compound  space group  system  functional  remark  result
Ba1 Mg1 Se4 Zr1  #125  -  HSE06  -  volume 32.6 Å³/atom
Ir1 Mg2 Zn2  #15  Mössbauer hyperfine parameters of 193Ir  r2SCAN  -  isomer shift against Ir metal (Ir) -0.10 mm/s
TaNb3V8  P3m1  -  r2SCAN  -  mean interband ε2 from 800 to 2500 nm 51
Ba3 In1 La1 O6  #167  for T = 300 K  r2SCAN  -  median free path (heat carriers) 20 nm; median speed (heat carriers) 2.3 km/s; median lifetime (heat carriers) 7.6 ps
Ir1 N1 Si1 Sr1  #129  -  r2SCAN  -  mean Bader basin volume (Sr) 17.8 Å³; mean Bader basin volume (Ir) 23.2 Å³; mean Bader basin volume (Si) 6.5 Å³; mean Bader basin volume (N) 20.2 Å³
La2 O5 Sr2  #64  -  r2SCAN  -  lattice thermal conductivity along a at 300 K by the Boltzmann equation in r2SCAN 2.28 W/(m K); lattice thermal conductivity along b at 300 K by the Boltzmann equation in r2SCAN 1.88 W/(m K); lattice thermal conductivity along c at 300 K by the Boltzmann equation in r2SCAN 2.30 W/(m K); free path beyond which half of the heat is carried at 300 K by the Boltzmann equation in r2SCAN 10.3 nm; mean lattice thermal conductivity with one isotope of each element at 300 K by the Boltzmann equation in r2SCAN 2.15 W/(m K); share of the heat-carrying phonons' scattering that is by four-phonon collisions at 300 K by the Boltzmann equation in r2SCAN 10.7 %
C10H18MnN4O10  #12  -  HSE06  -  calculated band gap 2.70 eV
Hf5 Si4  #92  -  r2SCAN  without LO-TO splitting  highest zone-center phonon 414 cm-1